B1 BaO, cobalt incorporated on the barium sublattice, in the growth regime where the defect forms most readily by r2SCAN with HSE06 band edges (remark: further charges may be stable) => formation energy at the VBM for charge state 0 2.02 eV, formation energy at the VBM for charge state -1 4.17 eV, formation energy at the VBM for charge state -2 7.88 eV
AgZnAlF₆ in P3̄1c, promethium incorporated on the silver sublattice, in the growth regime where the defect forms most readily by r2SCAN with HSE06 band edges (remark: further charges may be stable) => formation energy at the VBM for charge state +2 -0.86 eV, formation energy at the VBM for charge state +1 3.01 eV
CuAu-I ordered InGaAs₂ in P4̄m2, arsenic antisite on the gallium site, in the growth regime where the defect forms most readily by r2SCAN+rVV10 with HSE06 band edges => formation energy at the VBM for charge state +2 0.71 eV, formation energy at the VBM for charge state +1 0.81 eV, formation energy at the VBM for charge state 0 1.27 eV, formation energy at the VBM for charge state -1 2.65 eV
BaCaGa₄O₈ in Imm2, magnesium incorporated on the gallium sublattice, in the growth regime where the defect forms most readily by r2SCAN with HSE06 band edges => formation energy at the VBM for charge state +2 1.78 eV, formation energy at the VBM for charge state 0 1.79 eV, formation energy at the VBM for charge state -1 3.47 eV
GaAl₄P₅ in Imm2, phosphorus vacancy, 2b (0 0.5 0.75), allowed μ_i giving the lowest defect E_form by r2SCAN with HSE06 band edges (remark: further charges may be stable) => formation energy at the VBM for charge state +3 0.83 eV, formation energy at the VBM for charge state +2 1.24 eV, formation energy at the VBM for charge state +1 1.58 eV, formation energy at the VBM for charge state 0 3.22 eV, formation energy at the VBM for charge state -1 4.83 eV, formation energy at the VBM for charge state -2 7.38 eV
MgZn₃Se₄ in P4̄3m, fluorine incorporated on the selenium sublattice, in the growth regime where the defect forms most readily by r2SCAN with HSE06 band edges => formation energy at the VBM for charge state +1 0.26 eV, formation energy at the VBM for charge state -1 4.66 eV
CdGa₄As₄S in R3m, nitrogen incorporated on the sulfur sublattice, in the growth regime where the defect forms most readily by r2SCAN with HSE06 band edges => formation energy at the VBM for charge state 0 2.00 eV, formation energy at the VBM for charge state -1 2.04 eV
3C-SiC in F4̄3m, chromium incorporated on the silicon sublattice, in the growth regime where the defect forms most readily by r2SCAN with HSE06 band edges => formation energy at the VBM for charge state +2 1.07 eV, formation energy at the VBM for charge state +1 1.22 eV, formation energy at the VBM for charge state 0 1.81 eV, formation energy at the VBM for charge state -1 4.50 eV
WO(P2O7) in C2/m, C on O's site, site 8j at 0.11 0.26 0.11, in the growth that favours it most by r2SCAN+rVV10 with HSE06 band edges (remark: further charges may be stable) => formation energy at the VBM for charge state +4 -4.61 eV, formation energy at the VBM for charge state +1 2.00 eV, formation energy at the VBM for charge state 0 4.32 eV, formation energy at the VBM for charge state -1 7.08 eV, formation energy at the VBM for charge state -2 11.18 eV
beta-Ga2Se3 in Cc, Se on Ga's site, site 4a at 0.03 0.25 0.5, in the growth that favours it most by r2SCAN with HSE06 band edges => formation energy at the VBM for charge state +3 0.65 eV, formation energy at the VBM for charge state +1 0.92 eV, formation energy at the VBM for charge state 0 1.27 eV, formation energy at the VBM for charge state -1 2.08 eV, formation energy at the VBM for charge state -2 3.93 eV
BaZnTe₂O₇ in Ama2, carbon incorporated on the oxygen sublattice, 4b (0.25 0.48 0.97), allowed μ_i giving the lowest defect E_form by r2SCAN with HSE06 band edges (remark: further charges may be stable) => formation energy at the VBM for charge state 0 6.01 eV
YP₅O₁₄ in C2/c, fluorine incorporated on the oxygen sublattice, 8f site at (0.08, 0.07, 0.09), most favorable growth conditions for the defect by r2SCAN with HSE06 band edges => formation energy at the VBM for charge state +1 -2.78 eV, formation energy at the VBM for charge state 0 2.38 eV, formation energy at the VBM for charge state -1 5.90 eV
gittinsite (CaZrSi₂O₇), interstitial hydrogen atom, in the growth regime where the defect forms most readily by r2SCAN with HSE06 band edges (remark: further charges may be stable) => formation energy at the VBM for charge state +1 -2.32 eV, formation energy at the VBM for charge state -1 6.79 eV
CaMgGe in Pnma, Tm on Ca's site, in the growth that favours it most by r2SCAN with HSE06 band edges (remark: further charges may be stable) => formation energy at the VBM for charge state +1 0.26 eV, formation energy at the VBM for charge state 0 0.54 eV
NaLi₃SiO₄ in I4₁/a, lithium vacancy, 16f site at (0.0, 0.39, 0.32), most favorable growth conditions for the defect by r2SCAN with HSE06 band edges (remark: further charges may be stable) => formation energy at the VBM for charge state 0 1.60 eV, formation energy at the VBM for charge state -1 3.53 eV
MgZnSe₂ in R3m, zinc vacancy, in the growth regime where the defect forms most readily by r2SCAN+rVV10 with HSE06 band edges => formation energy at the VBM for charge state +2 1.37 eV, formation energy at the VBM for charge state 0 2.62 eV, formation energy at the VBM for charge state -1 2.94 eV, formation energy at the VBM for charge state -2 4.52 eV